First-principles data

Sn<sub>3</sub>Sr<sub>2</sub>O<sub>8</sub> (C2/m)
functional: MACE-MPA-0 (machine-learned potential)
G<sub>VRH</sub>: 41.27 GPa
Hill-averaged Young's modulus: 108.9 GPa
highest Γ-point phonon frequency of the simulation cell: 567.4 1/cm
Hill-averaged Poisson ratio: 0.319
aggregate compressional wave velocity V<sub>P</sub>: 5.337 km s⁻¹
transverse sound velocity v<sub>t</sub> of the polycrystalline aggregate: 2.750 km s⁻¹

Ni9IrZn2 (P4/mmm)
functional: DFT (r2SCAN)
Zn-site V<sub>zz</sub>: 0.37 ×10²¹ V/m²
η of the EFG at Zn: 0.00
size of the Zn NMR quadrupolar coupling C<sub>Q</sub>: 1.10 MHz
max. NQR freq. (Zn): 0.329 MHz

WZnN<sub>2</sub> (R3m)
functional: hybrid HSE06, quasi-harmonic to first order
orientationally averaged CLTE at T = 300 K calculated with HSE06: 4.9 ppm/K
linear expansion coefficient α averaged over 300–1000 K with the HSE06 hybrid functional: 6.1 ppm/K
HSE06 Grüneisen parameter γ at 300 K: 1.40
HSE06 thermal pressure coefficient at 300 K: 4.01 MPa/K

Mg<sub>2</sub>BaP<sub>2</sub>O<sub>8</sub> (P-3)
functional: DFT (r2SCAN)
lowest zone-center optical phonon frequency (negative if imaginary): 68.81 1/cm
average high-frequency dielectric constant: 2.369
orientationally averaged refractive index in the long-wavelength limit: 1.539
Δn (n<sub>e</sub> − n<sub>o</sub>): 0.003

HgAg<sub>2</sub>SiTe<sub>3</sub>Se (Cm), CB electrons
functional: r2SCAN with spin–orbit coupling
remark: The undoped crystal's own electrons and holes change the coefficient by 10 μV/K or more up to 10¹⁸ per cm³ at 600 K and up to 10¹⁹ at 900 K, and the second set's often at heavier doping and lower temperature too. Those values hang on the gap, and on giving electrons and holes the same relaxation time. r2SCAN usually makes a gap too narrow. HSE06 gives these bands a gap of 0.83 eV
S at carrier concentration 1e+18 cm⁻³ and T = 300 K: -336 uV/K
S at carrier concentration 1e+19 cm⁻³ and T = 300 K: -170 uV/K
S at carrier concentration 1e+20 cm⁻³ and T = 300 K: -78 uV/K
S at carrier concentration 1e+21 cm⁻³ and T = 300 K: -20 uV/K

TiFe2Ir (F-43m)
functional: r2SCAN with spin–orbit coupling
μ<sub>orb</sub> of Ti (spins ∥ a): -0.032 μB
μ<sub>orb</sub> of Ir (spins ∥ a): 0.067 μB

ScAgSe<sub>2</sub> (P-42<sub>1</sub>m)
functional: hybrid DFT (HSE06)
computed bandgap energy: 1.37 eV

SrKF<sub>3</sub> (Pmmn), Vac<sub>F</sub> center, 2b site (0.25, 0.75, 0.09), under growth conditions most favorable to the defect
functional: r2SCAN with HSE06 band edges
remark: By its imaginary polar vibration the perfect crystal would distort at 0 K, and these numbers are for the undistorted form
formation energy ΔE<sub>f</sub> with the Fermi level at the center of the bandgap: -2.09 eV

Sr<sub>2</sub>GaTaO<sub>6</sub> (strontium gallium tantalate) (I4/m), N<sub>O</sub> center, site multiplicity 4, Wyckoff letter e, coordinates 0 0 0.25
functional: r2SCAN with HSE06 band edges
remark: further charges may be stable
number of unpaired spins in charge state +3: 2
number of unpaired spins in charge state +2: 1
number of unpaired spins in charge state 0: 1
number of unpaired spins in charge state -1: 0.00

Al<sub>2</sub>Ac (P6/mmm)
functional: DFT (r2SCAN)
ε<sub>2</sub>^inter(3 eV): 17
ε<sub>2</sub>^inter(5 eV): 5.4

PtNi<sub>2</sub>S<sub>4</sub> (Imma)
functional: hybrid DFT (HSE06)
computed spin-resolved band gap (one channel): 1.03 eV

RuBa<sub>3</sub>O<sub>6</sub> (P2<sub>1</sub>/c)
functional: DFT (r2SCAN)
magnetic moment: 0.00 μB/atom

Sc<sub>2</sub>GeSi (P2<sub>1</sub>/m)
functional: DFT (r2SCAN)
single-crystal elastic constant C46: 22.6 GPa

AgYSrTe<sub>2</sub>Se (Cmcm)
functional: r2SCAN with spin–orbit coupling
remark: The undoped crystal's own electrons and holes change the coefficient by 10 μV/K or more up to 10¹⁸ per cm³ at 900 K, and the second set's often at heavier doping and lower temperature too. Those values hang on the gap, and on giving electrons and holes the same relaxation time. r2SCAN usually makes a gap too narrow. HSE06 gives these bands a gap of 1.37 eV
undoped conductivity σ along lattice vector a divided by scattering time τ at 600 K: 0.00018 ×10¹⁸ per Ω m s
undoped conductivity σ along lattice vector a divided by scattering time τ at 900 K: 0.011 ×10¹⁸ per Ω m s
intrinsic σ/τ along b at 600 K: 0.00011 ×10¹⁸ per Ω m s
intrinsic σ/τ along b at 900 K: 0.0064 ×10¹⁸ per Ω m s
intrinsic σ/τ along c at 600 K: 5.6e-05 ×10¹⁸ per Ω m s
intrinsic σ/τ along c at 900 K: 0.0031 ×10¹⁸ per Ω m s

Al<sub>2</sub>Mn<sub>2</sub>B (Cmcm)
functional: DFT (r2SCAN)
atomic volume: 11.9 Å³ per atom

AlPbO<sub>3</sub> (Pm-3m)
functional: hybrid DFT (HSE06)
atomic volume: 10.5 Å³ per atom